- D019 Fe3Sn: HSE06 unit cell volume (Z = 2) 118.4 Å³
- Li4CaCr3O12 (space group I-42d): r2SCAN cell volume V 901.6 Å³, number of atoms in the cell 80
- VPdSi (space group P-62m): PET-OMat-S (machine-learned potential) (remark: not the ground state) unit-cell volume 128.8 Å³, number of formula units Z 3, volume per atom 14.31 Å³
- KI2 (space group R-3m): MACE-MPA-0+D3(BJ) (machine-learned potential) cell volume (hexagonal axes) 1057 Å³, number of atoms in the cell 18, volume per atom 58.75 Å³
- MnNi5 (space group Cmmm): MEAM (force field) volume of the unit cell (12 atoms) 134.0 Å³
- α-trilithium nitride: AM05 volume of the conventional unit cell (4 atoms) 45.68 Å³
- caesium bismuth bromide perovskite: PBEsol volume of the conventional unit cell (14 atoms) 531.7 Å³, volume per atom 37.98 Å³
- Ba2PbO3 (space group Cm): r²SCAN+rVV10 unit cell volume (Z = 2) 241.1 Å³
- Co2Ni2GeSi3 (space group Pm): PBE unit cell volume (8 atoms) 98.72 Å³
- hafnium(IV) sulfide (space group P63mc): LDA unit cell volume 127.0 Å³, number of formula units Z 2
- PdNiCuIn (space group I-4m2): optB88-vdW unit cell volume 117.4 Å³, number of atoms in the cell 8, volume per atom 14.68 Å³
- rock-salt SnSe (space group Fm-3m): RPBE unit-cell volume (Z = 4) 230.6 Å³
- TaIrSi2 (space group Pmn21): PBE unit cell volume (Z = 2) 116.2 Å³
- spinel cadmium aluminum oxide: r2SCAN cell volume V 587.4 Å³, number of atoms in the cell 56, volume per atom 10.49 Å³
- Sr2CdWO6 (space group P21/c): r²SCAN+rVV10 unit-cell volume 270.6 Å³, number of atoms in the cell 20
- Co4AlGe (space group P-6m2): SevenNet-l3i5 (machine-learned potential) volume of the unit cell (6 atoms) 69.42 Å³, volume per atom 11.57 Å³
- SrHgO2 (space group P63/mmc): r²SCAN+D3(BJ)-ATM unit cell volume 160.0 Å³, number of formula units Z 2, volume per atom 20.00 Å³
- Ru5AuGa6 (space group Immm): r2SCAN unit-cell volume 331.9 Å³, number of formula units Z 2, volume per atom 13.83 Å³
- rubidium tetrachloropalladate(II) (space group P4/mmm): MACE-MPA-0 (machine-learned potential) cell volume (Z = 1) 247.5 Å³
- Fe3Sb (space group Pm-3n): r2SCAN unit cell volume (8 atoms) 112.0 Å³
- LaIr3Si2 (space group P6/mmm): r²SCAN+rVV10 volume of the conventional unit cell (6 atoms) 99.96 Å³
- SiGe (space group Pmm2): Tersoff (force field) unit cell volume (12 atoms) 255.3 Å³
- Cs3Rb2AuSb2 (space group R-3m): rev-vdW-DF2 volume of the conventional unit cell (hexagonal axes, 24 atoms) 1045 Å³, volume per atom 43.54 Å³
- Cd2SnSe2Te (space group Imm2): PET-MAD-S 1.6 (machine-learned potential) unit cell volume 312.4 Å³, number of formula units Z 2